Task: estimate the HSE result for trigonal intermetallic Sc2CuGa3 (space group No. 156).
Answer: formation enthalpy -0.6 eV/atom

Q: What does r²SCAN give for Na3US4 (space group P2/c)?
A: The n-type DOS effective mass is 19 m_e, the effective conduction band density of states (300 K) is 2.1e+21 per cm³, the energy offset of the next same-spin conduction band is 0.00 eV, the hole density-of-states effective mass is 27 m_e, the effective density of states in the valence band at 300 K is 3.6e+21 per cm³ and the valence-band separation Ev1 − Ev2 within the VBM spin channel is 0.00 eV.

Q: What does r²SCAN+rVV10 give for a-Si0.95Al0.05Ox (remark: a learned potential made the glass; the cells have voids; this method failed its lab check; its conductivities tend to be low)?
A: The kAF (T = 100 K) is 0.443 W/m·K, the kAF (T = 150 K) is 0.626 W/m·K, the kAF (T = 200 K) is 0.754 W/m·K, the kAF (T = 250 K) is 0.847 W/m·K, the kAF (T = 400 K) is 1.01 W/m·K and the kAF (T = 500 K) is 1.07 W/m·K.

Q: What does GGA-PBEsol give for cubic ordered Ba0.5Ca0.5Zn0.5Cd0.5 (space group No. 216)?
A: The formation enthalpy is -0.2 eV/atom.